DFT results

With dielectric-dependent PBE0, we obtain for amorphous Mg0.8Y0.2O1.1/GaN (remark: a learned potential made the glass) a theoretical gate dielectric bandgap of 5.653 eV. With dielectric-dependent PBE0, we obtain for amorphous Ta0.9Zr0.1O2.45 on 4H-SiC (remark: a learned potential made the glass) a theoretical gate dielectric bandgap of 5.625 eV. Calculations on amorphous Hf2Lu2O7/GaN with dielectric-dependent PBE0 (remark: a learned potential made the glass) yield a theoretical gate dielectric bandgap of 6.029 eV. With dielectric-dependent PBE0, we obtain for amorphous Ta0.9Zr0.1O1.49N0.64/GaN (remark: a learned potential made the glass) a theoretical gate dielectric bandgap of 3.829 eV.